[r²SCAN+rVV10] Rb₂PtBrCl₃ in Amm2: energy above hull = 35 meV/atom, cohesive energy = 3.42 eV/atom, density = 4.07 g/cm³, formation energy with spin-orbit coupling = -1.529 eV/atom
[r²SCAN+U] Fe2V3Sb(PO4)6 in P1: energy above hull = 31 meV/atom, density = 3.58 g/cm³, formation energy with spin-orbit coupling = -2.341 eV/atom